With HSE06, we obtain for Al3BaIn (#22) a calculated band gap E_g of 0.00 eV.
Calculations on Ge2MgO7Sr2 melilite with HSE06 yield a calculated band gap E_g of 5.49 eV.
With r2SCAN+rVV10, we obtain for In2NbS6Ta2 (#155) a calculated band gap E_g of 0.00 eV.
With PBEsol, we obtain for Al5AsSb4 (I-4m2) a calculated band gap E_g of 0.86 eV.
Calculations on Ca2Ir2Si2B (C2/m) with r2SCAN yield a calculated band gap E_g of 0.00 eV.
With HSE06, we obtain for GeO6Sr2V (#225) (remark: doubtful: the cells may differ in a second way, such as a distortion that only some of them made, so their differences needn't come from the stated change) a calculated band gap E_g of 0.00 eV.
With HSE06, we obtain for C16H16Se2 (#14) a calculated band gap E_g of 4.22 eV.
Calculations on the (010) face of CuMnPt3 (#63) (9.2-Å-thick slab) with HSE06 (remark: not the ground state) yield a calculated band gap E_g of 0.00 eV.
Calculations on ZrMn6GaPb5 (P-6m2) with HSE06 (remark: not the ground state) yield a calculated band gap E_g of 0.00 eV.
With DD-r2SCANH with spin-orbit coupling, we obtain for scheelite-type GeO4Zr a calculated band gap E_g of 6.72 eV.
With HSE06, we obtain for O4Sn (#141) a calculated band gap E_g of 3.30 eV.
With r2SCAN, we obtain for CsHf3N16ScZr8 (#166) a calculated band gap E_g of 2.33 eV.